Simulation summary

Within r2SCAN with HSE06 band edges, antisite S on the O sublattice in Dy2OS2 (P21/c, No. 14) (at the chemical potential limit most favorable to the defect) is found to have a formation energy with Fermi level in mid gap of 1.72 eV. Within HSE06, a Mg atom occupying a Sc lattice site in BaO10Sc2Si3 (P21/m, No. 11) is found to have a transition level above valence band (+1/0) of 0.75 eV, a transition level below conduction band (+1/0) of 6.09 eV, a transition level above valence band (0/-1) of 0.99 eV and a transition level below conduction band (0/-1) of 5.84 eV. Within r2SCAN+rVV10 with HSE06 band edges, a P-4m2 HgCdTe2(100) [zincblende (110)]/F-43m ZnSe(110) heterostructure is found to have a valence offset (film less substrate) of 0.79 eV and a conduction offset (film less substrate) of -1.12 eV. A vanadium atom occupying a Sr lattice site in Au2BaO8Sr4 (I4/mmm, No. 139) was studied in r2SCAN with HSE06 band edges, where its emission width at 300 K (hole capture at charge 0) equals 0.52 eV. Within r2SCAN, Rh2CuSn (P4/mmm) is found to have a field gradient Vzz (Rh) of -6.25 ×10²¹ V/m², a field gradient's asymmetry (Rh) of 0.47, a field gradient Vzz (Cu) of -2.09 ×10²¹ V/m², a field gradient's asymmetry (Cu) of 0.00, a quadrupole coupling size (Cu) of 11.1 MHz and a highest NQR line (Cu) of 5.55 MHz. Within r2SCAN+rVV10, against HSE06's band edges, a Li atom occupying a Be lattice site in BeI4Pd (Ibam, No. 72) (remark: relaxed again to a volume 11% smaller than its try's) is found to have a defect's acceptor level, above the valence-band top of 0.90 eV and a defect's deepest level, from the nearer band edge of 0.90 eV. Ag2Cl8NaU (P-1, No. 2) was studied in r2SCAN+U, where its nearest neighbours (Ag–Cl) equals 2.51 Å, its nearest neighbours (U–Cl) equals 2.52 Å and its nearest neighbours (Na–Cl) equals 2.66 Å. Within r2SCAN+rVV10, Fm-3m ThN(100)/Pnma Ca2Sn(001) (remark: this method failed a lab check: work of separation) is found to have a work of separation of 1.04 J/m². Within r2SCAN, a (0 1 0)-oriented Mo2Nb5Ta5 surface (C2/m, No. 12) is found to have an adsorption energy of whole N2 in r2SCAN of -3.27 eV. Within HSE06, C8H10CdClN5O2S2 (P21, No. 4) is found to have a calculated band gap of 3.27 eV. Within PBEsol, CoPd7 (Fm-3m, No. 225) is found to have a plasma energy (carriers by spin, majority) of 4.6 eV, a states at Fermi level (carriers by spin, majority) of 0.32 per eV per atom, an electron phonon coupling lambda (carriers by spin, majority) of 0.13, a transport electron phonon coupling (carriers by spin, majority) of 0.12, a plasma energy (carriers by spin, minority) of 3.4 eV and a states at Fermi level (carriers by spin, minority) of 1.44 per eV per atom. amorphous As42Te39Se19 was studied in r2SCAN+rVV10 (remark: a learned potential made the glass), where its harmonic heat capacity (100 K) equals 0.196 J/(g K), its harmonic heat capacity (150 K) equals 0.225 J/(g K), its harmonic heat capacity (200 K) equals 0.239 J/(g K), its harmonic heat capacity (250 K) equals 0.246 J/(g K), its harmonic heat capacity (300 K) equals 0.249 J/(g K) and its harmonic heat capacity (400 K) equals 0.254 J/(g K).